Calculated properties

At the r²SCAN level, Bi₂MgO₅ (bismuth magnesium oxide) (space group Cmcm) shows a total DOS at the Fermi energy calculated with SOC of 0.28 per eV per atom.
At the r²SCAN level, Na2 O4 Si1 Zn1 (space group Pna2₁) shows a formation enthalpy of -2.3 eV/atom.
According to r2SCAN with HSE06 band edges, a zirconium-for-bismuth substitution in Bi5 N1 O10 (space group P2₁/c) (4e site (0.35, 0.69, 0.91), in equilibrium with the decomposition products of the host) (remark: further charges may be stable) has a ΔE_f(q = +1) with the Fermi energy at the VBM of -0.33 eV.
At the r²SCAN level, intermetallic V₂MoFe (space group Fm-3m) shows a magnetic moment per atom of 0.1 Bohr magnetons per atom.
According to HSE06 + spin-orbit coupling, holes in B2 C1 S1 (space group I-42d) has a Seebeck coefficient (1e+18 cm⁻³ doping, 300 K) of 467 μV/K, a Seebeck coefficient (1e+19 cm⁻³ doping, 300 K) of 274 μV/K, a Seebeck coefficient (1e+20 cm⁻³ doping, 300 K) of 109 μV/K and a Seebeck coefficient (1e+21 cm⁻³ doping, 300 K) of 36 μV/K.
According to r2SCAN+rVV10, Ba₃GdLuS₆ (barium gadolinium lutetium sulfide) (space group R-3c) has a 5p-projected electron count per Ba site in the occupied bands of 6.0, a VBM-referenced center of mass of the occupied Ba 5p partial DOS of -11.84 eV, a 5d-projected electron count per Gd site in the occupied bands of 1.8, a 4f-projected electron count per Gd site in the occupied bands of 7.1, a VBM-referenced center of mass of the occupied Gd 4f partial DOS of -4.00 eV and a 5d-projected electron count per Lu site in the occupied bands of 2.0.
At the PBEsol level, Cs₂MgMnF₆ (cesium magnesium manganese fluoride) (space group P4/mmm) (remark: doubtful) shows an effective mass of electrons of 4.18 m_0.
According to r2SCAN+rVV10, bilayer IrNiTe4 (remark: this method failed a lab check: work of separation) has an energy per unit area required to separate the layers of 0.729 J/m2.